DFT results

Al6NbW2O9 (P-3), no spin; r²SCAN; calculated Eg 0.00 eV
Ba5Eu (Cmmm, orthorhombic); r²SCAN; calculated Eg 0.00 eV
Ga3AlAs3Sb(11-20) surface (R3m, rhombohedral), film thickness 10.2 Å; mBEEF; calculated Eg 0.93 eV
La8AsP3Se4 (R-3m, rhombohedral); r2SCAN+rVV10; calculated Eg 0.00 eV
Cu2CdSnTe3Se (Cm); HSE; calculated Eg 0.65 eV
Rb2LiGdCl6 (Fm-3m, cubic); HSE; calculated Eg 6.15 eV
Sr2TiRuO6 (I4/m, tetragonal); HSE; calculated Eg 0.38 eV
Pd2Au5In4 (P2/m); r²SCAN; calculated Eg 0.00 eV
Na3In3RhO8 (R-3m); HSE; calculated Eg 1.68 eV
wurtzite InSb, ε_[0001] = +0.75%, uniaxial; HSE; calculated Eg 0.29 eV; vs observed: unstrained InSb (cubic, F-43m): band gap 0.18 eV (300 K)
Cs2MnSnTe4(001) surface (Fddd, orthorhombic), film thickness 12.7 Å; HISS; calculated Eg 1.93 eV
Zn4GaAl5S12 (P1, triclinic); HSE; calculated Eg 3.98 eV
Bi2O3 (P31c, trigonal); HSE; calculated Eg 2.45 eV; vs observed: Bi2O3 (phase not stated): band gap 2.8 eV (n-type electrode)
PdAgO2 (Pmmm, orthorhombic), under biaxial strain of +2% in the (001) plane; PBEsol+DMFT; calculated Eg 0.00 eV
CdZn3SnO6 (R3m, rhombohedral); HSE; calculated Eg 1.48 eV
In2GaAlP4 (Cm); M06; calculated Eg 2.25 eV; vs observed: Al0.25Ga0.25In0.5P (alloy, F-43m): band gap 2.25 eV (disordered alloy, at direct-indirect crossover composition)
RbGdF4 (P4/mmm, tetragonal); r²SCAN; calculated Eg 5.87 eV
Mn4Pd7Pt (P-1, triclinic); r²SCAN; calculated Eg 0.00 eV
As2P (C2/m); HSE; calculated Eg 1.48 eV
CaAl2F8 (C2/m, monoclinic); HSE; calculated Eg 9.27 eV
Fe4B3 (Pnma, orthorhombic); r²SCAN; calculated Eg 0.00 eV
Al2BiAs (I-42d, tetragonal); GW (G0W0 from r2SCAN); calculated Eg 1.63 eV
CaY2SnC (P4/mmm, tetragonal); HSE; calculated Eg 0.00 eV
TiSn2Se6 (C2/m, monoclinic), -3.6% uniaxial deformation along [010], cell otherwise fixed; MN15-L (remark: doubtful: so small a gap may close between the k-points); calculated Eg 0.09 eV
Pt2NiAl3 (R3m), -0.5% biaxial strain in the (11-20) plane; HSE; calculated Eg 0.00 eV
MgNiGe2O6 (R3); r2SCAN+U; calculated Eg 4.08 eV
K4(OCN)Br3 (Pnma, orthorhombic); SCAN; calculated Eg 4.82 eV
K2LiPa3S8 (Cm, monoclinic); HSE; calculated Eg 0.69 eV
KTlGe2O6 (C2/c); r²SCAN; calculated Eg 1.98 eV
Sr3SnTe4 (Pmm2, orthorhombic), ε_[001] = +2%, uniaxial; r²SCAN; calculated Eg 1.14 eV
SrZrTeO6 (P312); HSE; calculated Eg 4.54 eV
HfSnSe2Te2 (C2/m, monoclinic), under biaxial strain of +2% in the (100) plane, other dimensions fixed; HSE06+D3(BJ); calculated Eg 0.00 eV